MN15-L gives Au$_2$CuIn$_2$ in C2/m, #12 a near-Fermi-level density of states (DOS, window half-width ≈ 0.2 eV) of 0.281 states/eV per atom.
SCAN+rVV10 predicts that MoNiRu in P$\bar{6}$m2, #187 (on the lattice of MoNiCu) has a near-Fermi-level density of states (DOS, window half-width ≈ 0.2 eV) of 1.341 states/eV per atom, a mean Fermi velocity ⟨v$_F$⟩ of 3.146 10⁵ m/s, a spin polarization P close to the Fermi level of 2.04 % and a largest atomic spin magnetic moment of 0.113 μ_B.
r2SCAN predicts that V$_3$WS$_6$ in R3, #146 (on the lattice of Nb3WS6) has a near-Fermi-level density of states (DOS, window half-width ≈ 0.2 eV) of 0.563 states/eV per atom, a spin polarization P close to the Fermi level of 24.86 % and a largest atomic spin magnetic moment of 1.721 μ_B.
PBEsol gives HfCuSn in F$\bar{4}$3m, #216 a near-Fermi-level density of states (DOS, window half-width ≈ 0.2 eV) of 0.497 states/eV per atom, a mean Fermi velocity ⟨v$_F$⟩ of 5.669 10⁵ m/s, a polycrystalline shear modulus in the Voigt-Reuss-Hill approximation of 58.50 GPa, an E$_{VRH}$ of 151.2 GPa, an elastic modulus C$_{11}$ of 207.8 GPa and an elastic modulus C$_{12}$ of 78.50 GPa.
LDA (VWN) gives GaBiSe$_2$Te in P3m1, #156 (+1.6% biaxial strain in the (0001) plane) a near-Fermi-level density of states (DOS, window half-width ≈ 0.2 eV) of 0.091 states/eV per atom.
LDA gives the (10-10) surface of Sc3CoIn3Ge2 in P-62m (12.1 Å film) a near-Fermi-level density of states (DOS, window half-width ≈ 0.2 eV) of 0.563 states/eV per atom.
r²SCAN+rVV10 predicts that ScSe in P63/mmc has a near-Fermi-level density of states (DOS, window half-width ≈ 0.2 eV) of 0.592 states/eV per atom and a mean Fermi velocity ⟨v$_F$⟩ of 4.050 10⁵ m/s.
BLYP predicts that IrPd$_2$Zn$_5$ in I4/mmm, #139 has a near-Fermi-level density of states (DOS, window half-width ≈ 0.2 eV) of 0.264 states/eV per atom.
WC gives Al$_2$ScPd$_2$ in C2/m, #12 a near-Fermi-level density of states (DOS, window half-width ≈ 0.2 eV) of 0.395 states/eV per atom.
r2SCAN predicts that Mn$_2$OsSi in F$\bar{4}$3m, #216 has a near-Fermi-level density of states (DOS, window half-width ≈ 0.2 eV) of 0.623 states/eV per atom, a mean Fermi velocity ⟨v$_F$⟩ of 3.129 10⁵ m/s, a spin polarization P close to the Fermi level of -36.67 % and a largest atomic spin magnetic moment of 3.567 μ_B.
HISS gives VPd2Pt in P4/mmm (-2.4% biaxial strain in the (100) plane) (remark: doubtful: the cells may be in different spin or electronic states, so their differences needn't come from the stated change) a near-Fermi-level density of states (DOS, window half-width ≈ 0.2 eV) of 0.378 states/eV per atom, a spin polarization P close to the Fermi level of 4.54 %, a largest atomic spin magnetic moment of 1.875 μ_B, a strain energy per atom of -1.837 meV/atom and an average in-plane stress (σ$_{xx}$ + σ$_{yy}$)/2 (tensile > 0) of -5.641 GPa.
PBEsol gives Ni$_2$CuSn$_4$ in R$\bar{3}$m, #166 (on the lattice of Ni2AuSn4) a near-Fermi-level density of states (DOS, window half-width ≈ 0.2 eV) of 0.400 states/eV per atom.
PBEsol predicts that LaY$_2$RhPd$_2$Al$_3$ in Amm2, #38 (on the lattice of LaY2RhPd2Sn3) has a near-Fermi-level density of states (DOS, window half-width ≈ 0.2 eV) of 0.740 states/eV per atom.
HSE06 gives a SrAu$_2$Cu(11$\bar{2}$0) slab in R$\bar{3}$m, #166 (11.1 Å film) a near-Fermi-level density of states (DOS, window half-width ≈ 0.2 eV) of 0.249 states/eV per atom.
v2-sregTM predicts that Ta$_2$C in R$\bar{3}$m, #166 has a near-Fermi-level density of states (DOS, window half-width ≈ 0.2 eV) of 0.617 states/eV per atom and a mean Fermi velocity ⟨v$_F$⟩ of 3.704 10⁵ m/s.
PBEsol predicts that SnPbSi$_2$CGe$_3$ in Cm, #8 has a near-Fermi-level density of states (DOS, window half-width ≈ 0.2 eV) of 0.119 states/eV per atom.